DFT results

When tetragonal ordered MgSe0.5S0.5 (I-42d) is calculated with r²SCAN, the one-dimensional rms displacement of Mg atoms at 298 K is 0.116 Å, the one-dimensional rms displacement of Se atoms at 298 K is 0.109 Å and the one-dimensional rms displacement of S atoms at 298 K is 0.107 Å.
We ran r²SCAN on half-Heusler ZrRuTe and found that its one-dimensional rms displacement of Zr atoms at 298 K is 0.063 Å, its one-dimensional rms displacement of Ru atoms at 298 K is 0.063 Å and its one-dimensional rms displacement of Te atoms at 298 K is 0.063 Å.
When monoclinic Zn2TeO5 (C2/c) is calculated with r²SCAN, the one-dimensional rms displacement of Zn atoms at 298 K is 0.089 Å, the one-dimensional rms displacement of Te atoms at 298 K is 0.061 Å and the one-dimensional rms displacement of O atoms at 298 K is 0.086 Å.
When orthorhombic CaZnO2 (Pnma) is calculated with r²SCAN, the one-dimensional rms displacement of Ca atoms at 298 K is 0.076 Å, the one-dimensional rms displacement of Zn atoms at 298 K is 0.085 Å and the one-dimensional rms displacement of O atoms at 298 K is 0.083 Å.